Within r2SCAN+rVV10, orthorhombic CsPtNpS$_{3}$ (Cmcm) is found to have a states at the Fermi level of 0.31 per eV per atom.